We ran r2SCAN meta-GGA on intermetallic Ba2IrZn [Amm2] and found that its field gradient Vzz (Zn) is -8.68 ×10²¹ V/m², its field gradient's asymmetry (Zn) is 0.36, its quadrupole coupling size (Zn) is 25.6 MHz and its highest NQR line (Zn) is 7.50 MHz.